r2SCAN with spin–orbit coupling predicts that holes in triclinic AgBSe2 (P-1, #2) (remark: The undoped crystal's own electrons and holes change the coefficient by 10 μV/K or more up to 10¹⁸ per cm³ at 900 K, and the second set's often at heavier doping and lower temperature too. Those values hang on the gap, and on giving electrons and holes the same relaxation time. r2SCAN usually makes a gap too narrow. HSE06 gives these bands a gap of 1.67 eV) has a Seebeck coefficient (1e+18 cm⁻³ doping, 300 K) of 514 μV/K, a Seebeck coefficient (1e+19 cm⁻³ doping, 300 K) of 319 μV/K, a Seebeck coefficient (1e+20 cm⁻³ doping, 300 K) of 148 μV/K and a Seebeck coefficient (1e+21 cm⁻³ doping, 300 K) of 48 μV/K. r2SCAN with spin–orbit coupling predicts that electrons in the conduction band of tetragonal PtRuZr2Sb2 (I-42d, #122) (remark: The undoped crystal's own electrons and holes change the coefficient by 10 μV/K or more up to 10¹⁸ per cm³ at 900 K, and the second set's often at heavier doping and lower temperature too. Those values hang on the gap, and on giving electrons and holes the same relaxation time. HSE06 gives these bands a gap of 1.59 eV) has a Seebeck coefficient (1e+18 cm⁻³ doping, 300 K) of -572 μV/K, a Seebeck coefficient (1e+19 cm⁻³ doping, 300 K) of -376 μV/K, a Seebeck coefficient (1e+20 cm⁻³ doping, 300 K) of -191 μV/K and a Seebeck coefficient (1e+21 cm⁻³ doping, 300 K) of -74 μV/K. HSE06 with spin–orbit coupling gives electrons in PO2F (P212121) a Seebeck coefficient (1e+18 cm⁻³ doping, 300 K) of -422 μV/K, a Seebeck coefficient (1e+19 cm⁻³ doping, 300 K) of -230 μV/K and a Seebeck coefficient (1e+20 cm⁻³ doping, 300 K) of -78 μV/K. HSE06 with spin–orbit coupling gives holes in cubic Cu3AsO4 (P-43m, #215) a Seebeck coefficient (1e+18 cm⁻³ doping, 300 K) of 697 μV/K, a Seebeck coefficient (1e+19 cm⁻³ doping, 300 K) of 522 μV/K, a Seebeck coefficient (1e+20 cm⁻³ doping, 300 K) of 325 μV/K and a Seebeck coefficient (1e+21 cm⁻³ doping, 300 K) of 144 μV/K. HSE06 with spin–orbit coupling predicts that electrons in the conduction band of tetragonal CdBeSi2P4 (I-4, #82) has a Seebeck coefficient (1e+18 cm⁻³ doping, 300 K) of -518 μV/K, a Seebeck coefficient (1e+19 cm⁻³ doping, 300 K) of -322 μV/K, a Seebeck coefficient (1e+20 cm⁻³ doping, 300 K) of -142 μV/K and a Seebeck coefficient (1e+21 cm⁻³ doping, 300 K) of -43 μV/K. HSE06 with spin–orbit coupling gives electrons in Cu4TiSe4 (I-42m) a Seebeck coefficient (1e+18 cm⁻³ doping, 300 K) of -595 μV/K, a Seebeck coefficient (1e+19 cm⁻³ doping, 300 K) of -397 μV/K, a Seebeck coefficient (1e+20 cm⁻³ doping, 300 K) of -207 μV/K and a Seebeck coefficient (1e+21 cm⁻³ doping, 300 K) of -66 μV/K. HSE06 with spin–orbit coupling predicts that holes in trigonal Be2MgP2 (P-3m1, #164) has a Seebeck coefficient (1e+18 cm⁻³ doping, 300 K) of 482 μV/K, a Seebeck coefficient (1e+19 cm⁻³ doping, 300 K) of 293 μV/K, a Seebeck coefficient (1e+20 cm⁻³ doping, 300 K) of 133 μV/K and a Seebeck coefficient (1e+21 cm⁻³ doping, 300 K) of 35 μV/K. r2SCAN with spin–orbit coupling gives holes in tetragonal CaC2 (I4/mmm, #139) a Seebeck coefficient (1e+18 cm⁻³ doping, 300 K) of 652 μV/K, a Seebeck coefficient (1e+19 cm⁻³ doping, 300 K) of 454 μV/K, a Seebeck coefficient (1e+20 cm⁻³ doping, 300 K) of 258 μV/K and a Seebeck coefficient (1e+21 cm⁻³ doping, 300 K) of 85 μV/K. r2SCAN with spin–orbit coupling gives holes in Bi3ScO6 (R-3) a Seebeck coefficient (1e+18 cm⁻³ doping, 300 K) of 642 μV/K, a Seebeck coefficient (1e+19 cm⁻³ doping, 300 K) of 445 μV/K, a Seebeck coefficient (1e+20 cm⁻³ doping, 300 K) of 251 μV/K and a Seebeck coefficient (1e+21 cm⁻³ doping, 300 K) of 83 μV/K. HSE06 with spin–orbit coupling gives electrons in Cu2CdO4 (I41/a) a Seebeck coefficient (1e+18 cm⁻³ doping, 300 K) of -574 μV/K, a Seebeck coefficient (1e+19 cm⁻³ doping, 300 K) of -376 μV/K, a Seebeck coefficient (1e+20 cm⁻³ doping, 300 K) of -184 μV/K and a Seebeck coefficient (1e+21 cm⁻³ doping, 300 K) of -50 μV/K. HSE06 with spin–orbit coupling gives electrons in LaBO3 (Pnma) a Seebeck coefficient (1e+18 cm⁻³ doping, 300 K) of -702 μV/K, a Seebeck coefficient (1e+19 cm⁻³ doping, 300 K) of -504 μV/K, a Seebeck coefficient (1e+20 cm⁻³ doping, 300 K) of -307 μV/K and a Seebeck coefficient (1e+21 cm⁻³ doping, 300 K) of -123 μV/K. HSE06 with spin–orbit coupling predicts that holes in trigonal BiTeI (P3m1, #156) has a Seebeck coefficient (1e+18 cm⁻³ doping, 300 K) of 397 μV/K, a Seebeck coefficient (1e+19 cm⁻³ doping, 300 K) of 205 μV/K, a Seebeck coefficient (1e+20 cm⁻³ doping, 300 K) of 76 μV/K and a Seebeck coefficient (1e+21 cm⁻³ doping, 300 K) of 35 μV/K. r2SCAN with spin–orbit coupling predicts that electrons in the conduction band of orthorhombic Ta3LaO9 (Pnma, #62) has a Seebeck coefficient (1e+18 cm⁻³ doping, 300 K) of -677 μV/K, a Seebeck coefficient (1e+19 cm⁻³ doping, 300 K) of -478 μV/K, a Seebeck coefficient (1e+20 cm⁻³ doping, 300 K) of -280 μV/K and a Seebeck coefficient (1e+21 cm⁻³ doping, 300 K) of -82 μV/K. HSE06 with spin–orbit coupling predicts that electrons in the conduction band of chalcostibite CuSbS2 has a Seebeck coefficient (1e+18 cm⁻³ doping, 300 K) of -617 μV/K, a Seebeck coefficient (1e+19 cm⁻³ doping, 300 K) of -419 μV/K, a Seebeck coefficient (1e+20 cm⁻³ doping, 300 K) of -228 μV/K and a Seebeck coefficient (1e+21 cm⁻³ doping, 300 K) of -74 μV/K. r2SCAN with spin–orbit coupling gives electrons in AgAlSnTe4 (I-4) (remark: The undoped crystal's own electrons and holes change the coefficient by 10 μV/K or more up to 10¹⁹ per cm³ at 900 K, and the second set's often at heavier doping and lower temperature too. Those values hang on the gap, and on giving electrons and holes the same relaxation time. r2SCAN usually makes a gap too narrow. HSE06 gives these bands a gap of 0.96 eV) a Seebeck coefficient (1e+18 cm⁻³ doping, 300 K) of -377 μV/K, a Seebeck coefficient (1e+19 cm⁻³ doping, 300 K) of -190 μV/K, a Seebeck coefficient (1e+20 cm⁻³ doping, 300 K) of -60 μV/K and a Seebeck coefficient (1e+21 cm⁻³ doping, 300 K) of -40 μV/K. r2SCAN with spin–orbit coupling predicts that electrons in the conduction band of cubic RhNbGe (F-43m, #216) (remark: The undoped crystal's own electrons and holes change the coefficient by 10 μV/K or more up to 10¹⁸ per cm³ at 900 K, and the second set's often at heavier doping and lower temperature too. Those values hang on the gap, and on giving electrons and holes the same relaxation time. HSE06 gives these bands a gap of 1.33 eV) has a Seebeck coefficient (1e+18 cm⁻³ doping, 300 K) of -426 μV/K, a Seebeck coefficient (1e+19 cm⁻³ doping, 300 K) of -234 μV/K, a Seebeck coefficient (1e+20 cm⁻³ doping, 300 K) of -83 μV/K and a Seebeck coefficient (1e+21 cm⁻³ doping, 300 K) of -25 μV/K. HSE06 with spin–orbit coupling gives holes in tetragonal AuAgF4 (I4/mcm, #140) (remark: The holes are so heavy that they may hop rather than move in bands, which the calculation assumes) a Seebeck coefficient (1e+18 cm⁻³ doping, 300 K) of 759 μV/K, a Seebeck coefficient (1e+19 cm⁻³ doping, 300 K) of 561 μV/K, a Seebeck coefficient (1e+20 cm⁻³ doping, 300 K) of 364 μV/K and a Seebeck coefficient (1e+21 cm⁻³ doping, 300 K) of 176 μV/K. r2SCAN with spin–orbit coupling predicts that holes in tetragonal ZnLa2BaS5 (I4/mcm, #140) has a Seebeck coefficient (1e+18 cm⁻³ doping, 300 K) of 522 μV/K, a Seebeck coefficient (1e+19 cm⁻³ doping, 300 K) of 328 μV/K, a Seebeck coefficient (1e+20 cm⁻³ doping, 300 K) of 161 μV/K and a Seebeck coefficient (1e+21 cm⁻³ doping, 300 K) of 49 μV/K. HSE06 with spin–orbit coupling gives holes in Sb4SiTe7 (P-3m1) a Seebeck coefficient (1e+18 cm⁻³ doping, 300 K) of 181 μV/K, a Seebeck coefficient (1e+19 cm⁻³ doping, 300 K) of 118 μV/K and a Seebeck coefficient (1e+20 cm⁻³ doping, 300 K) of 116 μV/K. r2SCAN with spin–orbit coupling gives holes in AlZrSbO6 (P42nm) a Seebeck coefficient (1e+18 cm⁻³ doping, 300 K) of 565 μV/K, a Seebeck coefficient (1e+19 cm⁻³ doping, 300 K) of 368 μV/K, a Seebeck coefficient (1e+20 cm⁻³ doping, 300 K) of 181 μV/K and a Seebeck coefficient (1e+21 cm⁻³ doping, 300 K) of 51 μV/K. r2SCAN with spin–orbit coupling predicts that electrons in the conduction band of orthorhombic MgBa2AsP (Cmc21, #36) has a Seebeck coefficient (1e+18 cm⁻³ doping, 300 K) of -415 μV/K, a Seebeck coefficient (1e+19 cm⁻³ doping, 300 K) of -223 μV/K, a Seebeck coefficient (1e+20 cm⁻³ doping, 300 K) of -76 μV/K and a Seebeck coefficient (1e+21 cm⁻³ doping, 300 K) of -36 μV/K. r2SCAN with spin–orbit coupling predicts that electrons in K3ReO2(CN)4 (P-1) (remark: The electrons are so heavy that they may hop rather than move in bands, which the calculation assumes) has a Seebeck coefficient (1e+18 cm⁻³ doping, 300 K) of -757 μV/K, a Seebeck coefficient (1e+19 cm⁻³ doping, 300 K) of -558 μV/K, a Seebeck coefficient (1e+20 cm⁻³ doping, 300 K) of -359 μV/K and a Seebeck coefficient (1e+21 cm⁻³ doping, 300 K) of -152 μV/K. r2SCAN with spin–orbit coupling predicts that electrons in Ga7S10 (R32) has a Seebeck coefficient (1e+18 cm⁻³ doping, 300 K) of -596 μV/K, a Seebeck coefficient (1e+19 cm⁻³ doping, 300 K) of -399 μV/K, a Seebeck coefficient (1e+20 cm⁻³ doping, 300 K) of -210 μV/K and a Seebeck coefficient (1e+21 cm⁻³ doping, 300 K) of -51 μV/K. r2SCAN with spin–orbit coupling predicts that electrons in the conduction band of rhombohedral Bi2Ge3Te6 (R-3m, #166) (remark: The undoped crystal's own electrons and holes change the coefficient by 10 μV/K or more up to 10¹⁹ per cm³ at 300 K, up to 10¹⁹ at 600 K and up to 10²⁰ at 900 K, and the second set's often at heavier doping and lower temperature too. Those values, of which some even have their sign reversed, hang on the gap, and on giving electrons and holes the same relaxation time. r2SCAN usually makes a gap too narrow. HSE06 gives these bands a gap of 0.19 eV) has a Seebeck coefficient (1e+19 cm⁻³ doping, 300 K) of -161 μV/K and a Seebeck coefficient (1e+20 cm⁻³ doping, 300 K) of -44 μV/K.